compound  symmetry  functional  result
Ni4VO4(PO4)F2  P2_1/c, no. 14  DFT (r2SCAN)  unit-cell volume 704.6 Å³; number of formula units Z 4; volume per atom 11.01 Å³
NbPd2  I4/mmm, no. 139  DFT (r2SCAN)  unit-cell volume 95.40 Å³; number of formula units Z 2
PbSi2N4  Pm  MACE-MPA-0 (machine-learned potential)  cell volume V 172.8 Å³; number of atoms in the cell 14
InAl2P2Sb  Imm2  DFT-LDA  volume of the unit cell (Z = 2) 288.6 Å³
SnPbTi2O6  I4mm, no. 107  DFT (PBEsol)  cell volume V (20 atoms) 258.8 Å³
LiGaTi2O6  P-31m, no. 162  DFT (r2SCAN)  cell volume (10 atoms) 96.40 Å³
Y2O2(CO3)  Cmcm  r2SCAN+D4  conventional cell volume (32 atoms) 385.3 Å³
rock-salt ScN  Fm-3m  MACE-MPA-0 (machine-learned potential)  cell volume (Z = 4) 92.12 Å³